{"formula": "AgIn2SbTe2", "sg": "#36", "case": "O on the Sb site", "xc": "HSE06 hybrid DFT", "remark": "further charges may be stable", "trap level Et − Ev (1+/1-) [eV]": 0.25, "trap depth Ec − Et (1+/1-) [eV]": 0.22}
{"formula": "La2NSeF", "sg": "#12", "case": "T = 300 K", "xc": "r2SCAN meta-GGA", "heat-carrier mean free path (median) [nm]": 22, "median vg of heat-carrying phonons [km s⁻¹]": 2.0, "median relaxation time τ of the heat carriers [ps]": 10}
{"formula": "ZnIn8Sn2", "sg": "#12", "xc": "r2SCAN meta-GGA", "principal EFG component Vzz at the Zn site [×10²¹ V/m²]": 3.73, "ηQ(Zn)": 0.57, "Zn quadrupolar coupling magnitude [MHz]": 11.0, "highest nuclear quadrupole resonance frequency of zinc [MHz]": 3.13, "principal EFG component Vzz at the Sn site [×10²¹ V/m²]": 5.57, "ηQ(Sn)": 0.71}
{"formula": "Pt3Rh2Se10", "sg": "#12", "xc": "r2SCAN+rVV10", "bulk elastic modulus [GPa]": 67}
{"formula": "Sb2S3", "sg": "C2/m", "case": "holes", "xc": "r2SCAN with spin–orbit coupling", "remark": "The undoped crystal's own electrons and holes change the coefficient by 10 μV/K or more up to 10¹⁸ per cm³ at 900 K, and the second set's often at heavier doping and lower temperature too. Those values hang on the gap, and on giving electrons and holes the same relaxation time. r2SCAN usually makes a gap too narrow. HSE06 gives these bands a gap of 1.55 eV", "Seebeck coefficient α for a doping density of 1e+18/cm³ at 300 K [μV/K]": 540, "Seebeck coefficient α for a doping density of 1e+19/cm³ at 300 K [μV/K]": 343, "Seebeck coefficient α for a doping density of 1e+21/cm³ at 300 K [μV/K]": 57}
{"formula": "(001)-oriented Ba2Cd3O5 surface", "sg": "#12", "xc": "r2SCAN meta-GGA", "surface energy σ [J/m^2]": 0.81}
{"formula": "Ta2MnRh", "sg": "P4/mmm", "xc": "r2SCAN meta-GGA", "average interband ε₂ between 800 and 2500 nm": 34}
{"formula": "Cs2PdAuBr6", "sg": "#139", "xc": "r2SCAN+rVV10", "Cs 5p orbital occupancy per atom": 6.0, "cesium 5p band centre (filled states only, Fermi level at zero) [eV]": -7.46, "Pd 4d orbital occupancy per atom": 8.9, "palladium 4d band centre (filled states only, Fermi level at zero) [eV]": -2.57, "Au 5d orbital occupancy per atom": 9.5, "gold 5d band centre (filled states only, Fermi level at zero) [eV]": -3.58}
{"formula": "Y6IrSb2", "sg": "P-62m", "xc": "r2SCAN+rVV10", "principal EFG component Vzz at the Sb site [×10²¹ V/m²]": -2.17, "ηQ(Sb)": 0.00, "Sb quadrupolar coupling magnitude [MHz]": 28.5, "highest nuclear quadrupole resonance frequency of antimony [MHz]": 8.54}
{"formula": "Ba2AgAuTe2F2", "sg": "#115", "xc": "DFT-LDA", "remark": "doubtful: it includes the strain energy of another functional's geometry", "formation energy [eV atom⁻¹]": -1.98}
{"formula": "Immm cesium peroxide (011) on top of P42/mnm tin dioxide (100)", "xc": "r2SCAN+rVV10", "ideal work of separation (W_sep) [J/m^2]": 0.635, "shortest interatomic distance across the interface [Å]": 2.93, "interface dipole potential step ΔV [eV]": -3.93}
{"formula": "IrF3", "sg": "R-3c", "case": "electrons", "xc": "r2SCAN with spin–orbit coupling", "remark": "The undoped crystal's own electrons and holes change the coefficient by 10 μV/K or more up to 10¹⁸ per cm³ at 900 K, and the second set's often at heavier doping and lower temperature too. Those values hang on the gap, and on giving electrons and holes the same relaxation time. r2SCAN usually makes a gap too narrow. HSE06 gives these bands a gap of 3.11 eV", "peak τ-scaled power factor σS²/τ at 300 K [×10¹⁰ W/(m K² s)]": 36, "peak τ-scaled power factor σS²/τ at 600 K [×10¹⁰ W/(m K² s)]": 56, "peak τ-scaled power factor σS²/τ at 900 K [×10¹⁰ W/(m K² s)]": 66}